Simulation summary

Q: What does r2SCAN give for hexagonal LaB3N4 (P-62c, no. 190)?
A: The volume is 9.2 Å³/atom.

Task: estimate the r2SCAN result for triclinic NaAgAs2S4 (P1, no. 1).
Answer: volume 22.5 Å³/atom